With r²SCAN, we obtain for cubic ZrO2 [Fm-3m] a conventional cell volume of 131.9 Å³, a number of atoms in the cell of 12 and a volume per atom of 10.99 Å³. Calculations on Dy3Cu6Sn5 [Immm] with r2SCAN+rVV10 yield a unit cell volume of 528.4 Å³, a number of formula units Z of 2 and a volume per atom of 18.87 Å³. Calculations on Cu4Al [I4/m] with r²SCAN yield a volume of the conventional unit cell (Z = 2) of 119.3 Å³. With r²SCAN, we obtain for La3HfN4 [Cmmm] a volume of the conventional unit cell of 261.8 Å³ and a number of atoms in the cell of 16. With SevenNet-0 (machine-learned potential), we obtain for NbW [Cmmm] a unit cell volume of 68.54 Å³ and a number of atoms in the cell of 4. Calculations on ordered RbZn0.5Cd0.5As [P-4m2] with PET-OMat-S (machine-learned potential) yield a volume of the unit cell of 175.3 Å³ and a number of atoms in the cell of 6. Calculations on ZrCoZn [P-62m] with PBEsol yield a unit cell volume (9 atoms) of 133.8 Å³. With r2SCAN+rVV10, we obtain for Na24Er7YBr48 [P-1] a cell volume (80 atoms) of 2268 Å³.